First-principles data

hybrid DFT (HSE06) predicts that orthorhombic cadmium stannate (+2.4% (100) biaxial strain) has a calculated Eg of 1.98 eV. mBJ predicts that carbon disulfide (P4₂/mnm, tetragonal) has a calculated Eg (direct) of 3.537 eV. WC predicts that La2AsN (P4/mmm) has a density of states within about 0.2 eV of the Fermi energy of 0.169 states/eV per atom and an average Fermi velocity of 2.625 10⁵ m/s. r2SCAN+rVV10 gives ordered Hg₀.₄Cd₀.₆Se₀.₂S₀.₈(100) (I-4m2, tetragonal) a surface energy σ of 0.47 J/m². r2SCAN+U predicts that Ca₆Ni₅O₁₅ (P2₁, monoclinic) has a max. atomic-sphere spin moment ms of 0.93 μB, an average spin splitting in the highest 1 eV of occupied states of 0.005 eV, a splitting between spin-up and spin-down bands averaged over the bottom 1 eV of empty states of 0.005 eV and a relative energy of the lowest-lying non-altermagnetic spin structure (lowest altermagnet taken as zero) of -0.1 meV per magnetic atom. r2SCAN+rVV10 gives VNi₃ (001) grown on NaF (100) (remark: this method failed a lab check: work of separation) an ideal work of separation (W_sep) of 0.476 J/m². TM predicts that SrAg₂PbS₄ (I-42m, tetragonal) (+1.5% [100] uniaxial strain) has a density of states within about 0.2 eV of the Fermi energy of 0.572 states/eV per atom. DFT (r2SCAN) gives Fe₂MnAl (P4/mmm, tetragonal) a ΔHf of -0.05 eV/atom.